DFT results

Ca2H3Br (P-3m1) was studied in r2SCAN meta-GGA, where its total (electronic + ionic) dielectric constant equals 13.